Q: What does r²SCAN+rVV10 give for cobalt iron sulfide (CoFeS$_2$) (space group Aem2)?
A: The single-crystal elastic constant C11 is 94.2 GPa, the single-crystal elastic constant C12 is 34.4 GPa, the single-crystal elastic constant C13 is 14.3 GPa, the single-crystal elastic constant C22 is 110 GPa, the single-crystal elastic constant C23 is 21.5 GPa and the single-crystal elastic constant C33 is 30.4 GPa.

Q: What does r2SCAN give for YCo2P2 (space group P4/nmm)?
A: The single-crystal elastic constant C11 is 281 GPa, the single-crystal elastic constant C12 is 90.7 GPa, the single-crystal elastic constant C13 is 115 GPa, the single-crystal elastic constant C33 is 298 GPa, the single-crystal elastic constant C44 is 106 GPa and the single-crystal elastic constant C66 is 66.0 GPa.

Q: What does r²SCAN+rVV10 give for La6GeAs2Se3 (space group C2/m)?
A: The single-crystal elastic constant C44 is 71.3 GPa, the single-crystal elastic constant C55 is 33.9 GPa, the single-crystal elastic constant C66 is 29.8 GPa, the single-crystal elastic constant C15 is 20.2 GPa, the single-crystal elastic constant C25 is -9.9 GPa and the single-crystal elastic constant C35 is -7.2 GPa.

Task: estimate the r²SCAN+U result for CrV(PO4)2F2 (space group P-1).
Answer: single-crystal elastic constant C24 -27.7 GPa, single-crystal elastic constant C25 -9.6 GPa, single-crystal elastic constant C26 18.6 GPa, single-crystal elastic constant C34 -4.4 GPa, single-crystal elastic constant C35 22.2 GPa and single-crystal elastic constant C36 11.7 GPa